Q: What does r²SCAN give for the (11-20) surface of W2Al (space group P-3m1)?
A: The adsorption energy of the undissociated N2 molecule with the r²SCAN meta-GGA is -1.39 eV.

Task: estimate the r²SCAN result for the (10-11) facet of Sr2Ir5Ga2 (space group #166).
Answer: adsorption energy of the undissociated N2 molecule with the r²SCAN meta-GGA -2.19 eV